Calculated properties

With DFT (PBEsol), we obtain for GaAlTe3 (space group Cc) a volume of the conventional unit cell (Z = 4) of 619.1 Å³ and a volume per atom of 30.96 Å³.

With DFT (PBEsol), we obtain for Hf5NbC3 (space group P31m) a conventional cell volume (9 atoms) of 140.2 Å³.

Calculations on Zr7NbC8 (space group Fm-3m) with DFT (r2SCAN) yield a unit cell volume (Z = 4) of 819.8 Å³ and a volume per atom of 12.81 Å³.

Calculations on dicalcium nitride hydride (Ca2NH) (space group R-3m) with DFT (PBEsol) yield a unit-cell volume (hexagonal axes) of 186.7 Å³, a number of formula units Z of 3 and a volume per atom of 15.56 Å³.

With DFT (PBEsol), we obtain for CsCaAuHg3 (space group P3m1) a unit cell volume (6 atoms) of 182.3 Å³.

Calculations on Li6O2ClBr (space group P4/mmm) with DFT (r2SCAN) yield a conventional cell volume of 118.9 Å³ and a number of formula units Z of 1.

Calculations on AlScN2 (space group C2/m) with SevenNet-0 (machine-learned potential) yield a unit cell volume of 244.6 Å³ and a number of formula units Z of 6.

With DFT (r2SCAN), we obtain for Ca5GeP2 (space group P2_12_12_1) a volume of the conventional unit cell of 839.7 Å³ and a number of formula units Z of 4.

Calculations on AuGaSe2 (space group I-42m) with DFT (r2SCAN) yield a unit-cell volume (16 atoms) of 427.5 Å³.

Calculations on Ra2ZrS4 (space group I4/mmm) with r2SCAN+rVV10 yield a unit cell volume of 403.9 Å³ and a number of atoms in the cell of 14.

With r2SCAN+rVV10, we obtain for Ga2B2N3As (space group P3m1) a volume of the unit cell of 101.4 Å³ and a number of atoms in the cell of 8.

Calculations on LiBiO2 (space group Cc) with rev-vdW-DF2 yield a unit cell volume of 229.4 Å³ and a number of formula units Z of 4.

Calculations on Mg2Cd2S3Se (space group R3m) with SOGGA yield a volume of the unit cell (hexagonal axes) of 583.3 Å³ and a number of formula units Z of 3.

With DFT (PBEsol), we obtain for SbGaNAs (space group P3m1) a cell volume V (Z = 2) of 155.1 Å³.

Calculations on bismuth orthoarsenate (BiAsO4) (space group I4_1/amd) with hybrid DFT (HSE06) yield a conventional cell volume (Z = 4) of 342.4 Å³ and a volume per atom of 14.27 Å³.

With DFT (r2SCAN), we obtain for Cu2MgO4 (space group Fd-3m) a volume of the unit cell of 570.6 Å³ and a number of atoms in the cell of 56.

Calculations on ZrPt7 (space group Fm-3m) with DFT (PBEsol) yield a unit-cell volume of 496.8 Å³ and a number of atoms in the cell of 32.

With r2SCAN+rVV10, we obtain for Li3Be2I7 (space group C2/m) a volume of the unit cell of 2202 Å³ and a number of atoms in the cell of 72.

With r2SCAN+rVV10, we obtain for BiAsS4 (space group P21) a unit cell volume of 309.8 Å³, a number of formula units Z of 2 and a volume per atom of 25.82 Å³.

Calculations on Nb4CN3 (space group P3m1) with WC yield a unit cell volume (Z = 1) of 105.5 Å³.

With WC, we obtain for Ba4Se3Te (space group I4/mmm) a conventional cell volume of 593.5 Å³ and a number of atoms in the cell of 16.

Calculations on akimotoite (MgSiO3) (space group R-3) with rigid-ion Morse (force field) yield a cell volume (hexagonal axes, 30 atoms) of 277.7 Å³.

With DFT (PBE), we obtain for nickelous oxide (NiO) (space group Fm-3m) a unit cell volume of 74.88 Å³, a number of formula units Z of 4 and a volume per atom of 9.360 Å³.

Calculations on Au3HfTe4 (space group P-43m) with r2SCAN+rVV10 yield a volume of the conventional unit cell (8 atoms) of 232.7 Å³.